CsCu3O2 (P-3m1) by r²SCAN (remark: no self-trapped carrier was found) → EST (electron) 0.00 eV